DFT results

When C₈H₁₀N₄O₄S (P1̄) is calculated with r2SCAN+rVV10, the minimum C–C interatomic distance is 1.38 Å and the C–S nearest-neighbor distance is 1.71 Å. When an Al–Ga defect pair (Al_Hf–Ga_Hf) in HfZrO₄ (HZO) (Pc) (an ordered alloy) is calculated with HSE06 (remark: some electrons of Al_Hf–Ga_Hf(-4) may be the host's own; Al_Hf–Ga_Hf(-4) may not be converged), the total magnetic moment in charge state -4 is 0 μB. When a Si antisite on the Al site (Si_Al) in Al₂SiTe (I4̄2d) is calculated with HSE06 (remark: further charges may be stable), the ε(+/-) − E_v is 1.32 eV and the E_c − ε(+/-) is 0.26 eV. When pseudobrookite-type aluminium titanate (+2% uniaxial strain along [001], other dimensions held) is calculated with PBEsol, the m_e* is 2.33 m₀. We ran r2SCAN + spin-orbit coupling on hole transport in Sn₂OF₂ (C2/m) and found that its peak relaxation-time-normalized power factor at room temperature is 17 ×10¹⁰ W/(m K² s), its peak relaxation-time-normalized power factor at 600 K is 32 ×10¹⁰ W/(m K² s) and its peak relaxation-time-normalized power factor at 900 K is 45 ×10¹⁰ W/(m K² s). When a vacant Sb site (Va_Sb) in Ti₂Ni₂GaSb (I4̄2d) (in the growth that favours it most) is calculated with r2SCAN with HSE06 band edges (remark: further charges may be stable), the defect formation energy of the +1 charge state for E_F at the valence band edge is 3.22 eV, the defect formation energy of the 0 charge state for E_F at the valence band edge is 3.71 eV and the defect formation energy of the -3 charge state for E_F at the valence band edge is 6.01 eV. When hole transport in Ag₆GeO₄(SO₄) (I4₁/amd) is calculated with r2SCAN + spin-orbit coupling (remark: The undoped crystal's own electrons and holes change the coefficient by 10 μV/K or more up to 10²⁰ per cm³ at 300 K, up to 10²⁰ at 600 K and up to 10²¹ at 900 K, and the second set's often at heavier doping and lower temperature too. Those values, of which some even have their sign reversed, hang on the gap, and on giving electrons and holes the same relaxation time. r2SCAN can close a real gap. HSE06 gives these bands a gap of 0.78 eV), the absolute Seebeck coefficient S(T = 300 K) at doping level N = 1e+18 cm⁻³ is -42 μV/K, the absolute Seebeck coefficient S(T = 300 K) at doping level N = 1e+20 cm⁻³ is 125 μV/K and the absolute Seebeck coefficient S(T = 300 K) at doping level N = 1e+21 cm⁻³ is 34 μV/K. When In₂AlAs₃ (C222₁) is calculated with rMS-RPBEl, the computed minimum direct band gap is 0.719 eV. When Ba₃SrCa₂Te₆ (C2/m) is calculated with r2SCAN + spin-orbit coupling, the Seebeck coefficient α at 900 K without doping is -284 μV/K. We ran r2SCAN+rVV10 on melt-quenched amorphous Si₀.₁₆B₀.₀₈C₀.₄₆N₀.₃ (mass density 2.898 g cm⁻³) (remark: a learned potential made the glass; the alloy has partly unmixed) and found that its harmonic phonon specific heat at 500 K is 1.11 kJ/(kg K) and its harmonic phonon specific heat at 600 K is 1.23 kJ/(kg K). When trigonal Ge₂As₂Te₅(0001) grown on cubic BaSnO₃(100) is calculated with r2SCAN+rVV10, the interface separation energy is 0.48 J m⁻², the minimum interfacial distance is 3.10 Å and the interface dipole potential step ΔV is -0.62 eV. When Ca₃Gd₄O₉ (R3) is calculated with r2SCAN shifted to the HSE06 gap, the refractive index at 589 nm (E ⊥ c) is 1.93 and the refractive index n_c at 589 nm is 1.92. We ran r2SCAN+rVV10 on Eu4AsSe3 (I4/mmm) and found that its Fermi-level density of states is 1.16 per eV per atom. We ran r2SCAN on the 121Sb Mössbauer spectrum of Ag14ZnSb (Amm2) and found that its isomer shift (IS) at the Sb site relative to InSb is -1.65 mm/s and its Sb quadrupole coupling constant is 0.81 mm/s. When SeS₂ (selenium disulfide) (P1) is calculated with r2SCAN+rVV10, the stiffness matrix element C24 is -2.5 GPa, the stiffness matrix element C25 is -0.6 GPa, the stiffness matrix element C26 is 2.3 GPa, the stiffness matrix element C34 is -2.2 GPa, the stiffness matrix element C35 is 1.3 GPa and the stiffness matrix element C36 is -1.5 GPa. When a Nb antisite on the Mg site (Nb_Mg) in Mg₂NbN₃ (C2/c) is calculated with r2SCAN with HSE06 band edges (remark: further charges may be stable), the PL FWHM (300 K, hole capture, initial charge +2) is 0.43 eV. When Cs₈AuI₃Br₄ (R3̄m) is calculated with r2SCAN+rVV10, the distance to the convex hull is 56 meV/atom, the cohesive energy per atom is 2.96 eV atom⁻¹, the mass density is 4.04 g/cm^3 and the formation energy per atom including spin-orbit coupling is -1.675 eV atom⁻¹. We ran r2SCAN with HSE06 band edges on Ni replacing Ba (Ni_Ba) in rhombohedral BTO (in the growth that favours it most) and found that its defect formation energy of the +1 charge state for E_F at the valence band edge is 0.03 eV, its defect formation energy of the 0 charge state for E_F at the valence band edge is 1.89 eV, its defect formation energy of the -1 charge state for E_F at the valence band edge is 4.93 eV and its defect formation energy of the -2 charge state for E_F at the valence band edge is 9.17 eV. When Ni₄Mo₄O₁₇(O₂) (P1) is calculated with r2SCAN+U, the net spin moment is 0.00 μB per atom. We ran r2SCAN on LaY₂Al (P4/mmm) and found that its Al 3p orbital occupancy per atom is 2.3 and its barycentre of the filled part of the Al 3p band referenced to the Fermi energy is -1.83 eV. We ran r2SCAN on Pd₂As (Amm2) and found that its enthalpy of formation is -0.31 eV atom⁻¹. When AgGa4Sn (C2/m) is calculated with r2SCAN, the Ag 4d orbital occupancy per atom is 9.7, the barycentre of the filled part of the Ag 4d band referenced to the Fermi energy is -5.60 eV, the Ga 4s orbital occupancy per atom is 1.3, the barycentre of the filled part of the Ga 4s band referenced to the Fermi energy is -5.66 eV, the Ga 4p orbital occupancy per atom is 1.9 and the barycentre of the filled part of the Ga 4p band referenced to the Fermi energy is -3.59 eV. When PdSeS (P2₁2₁2₁) (temperature: 600, bands: hse06, doping: 19) is calculated with Boltzmann transport at a constant relaxation time (r2SCAN's bands fitted to HSE06's, with spin-orbit coupling), the S (n_e = 10¹⁹ cm⁻³, T = 600 K, constant τ) is -407 μV/K, the conductivity mass of electrons (n = 10¹⁹ cm⁻³, T = 600 K) is 0.53 m₀, the n-type complexity factor N_v*K* at 600 K and n = 10¹⁹ cm⁻³ is 3.4, the maximum n-type power factor at 600 K (τ = 10 fs) is 28.0 μW/(cm K²), the peak thermoelectric power factor (PF) for electrons along the most favorable axis at 600 K with a constant relaxation time of 10 fs is 50.5 μW/(cm K²) and the ratio of the maximum n-type power factor along the best axis to the worst-axis power factor at the same carrier concentration and 600 K is 5.8. We ran r2SCAN on Ti3Mo13 (Amm2) and found that its shear modulus G is 104 GPa, its elastic modulus is 272 GPa, its ν is 0.31, its mass density is 9.25 g/cm^3, its bulk modulus B is 239 GPa and its universal elastic anisotropy index is 0.30.